Simulation summary

formula & symmetry & theory & remark & carrier concentration n = p in the undoped material at room temperature [per cm³] & carrier concentration n = p in the undoped material at 600 K [per cm³] & carrier concentration n = p in the undoped material at 900 K [per cm³] \\
\hline
Bi$_{2}$Se$_{3}$ & #12 & r2SCAN + spin-orbit coupling & The undoped crystal's own electrons and holes change the coefficient by 10 μV/K or more up to 10¹⁹ per cm³ at 600 K and up to 10²⁰ at 900 K, and the second set's often at heavier doping and lower temperature too. Those values, of which some even have their sign reversed, hang on the gap, and on giving electrons and holes the same relaxation time. r2SCAN usually makes a gap too narrow. HSE06 gives these bands a gap of 0.57 eV & 9.3e+15 & 1.4e+18 & 9.9e+18 \\
MgAgSb & #216 & HSE06 + spin-orbit coupling & - & 6.1e+20 & 6.3e+20 & 6.6e+20 \\